Computed values

Q: What does r2SCAN+rVV10 with HSE06 band edges give for a bromine dopant on a sulfur site in PtS2 (platinum(IV) sulfide) (R-3m) (Δμ at the growth limit of lowest defect ΔHf)?
A: The formation energy at the VBM for charge state +1 is 0.52 eV, the formation energy at the VBM for charge state 0 is 1.86 eV, the formation energy at the VBM for charge state -1 is 3.71 eV, the formation energy at the VBM for charge state -2 is 5.93 eV and the formation energy at the VBM for charge state -3 is 8.35 eV.

Q: What does r2SCAN with HSE06 band edges give for gold at an interstitial site in sinoite (disilicon dinitride oxide)?
A: The number of singly occupied orbitals in the +2 charge state is 1, the number of singly occupied orbitals in the +1 charge state is 0.00, the number of singly occupied orbitals in the 0 charge state is 1 and the number of singly occupied orbitals in the -1 charge state is 0.00.